Computed values

Bi<sub>2</sub>Ge<sub>3</sub>O<sub>9</sub> (P6<sub>3</sub>/m) was studied in r2SCAN, where its specific heat at 300 K equals 0.338 J/(g K). W<sub>3</sub>MoSe<sub>8</sub> (P-6m2) was studied in r²SCAN+rVV10, where its specific heat at 300 K equals 0.217 J/(g K).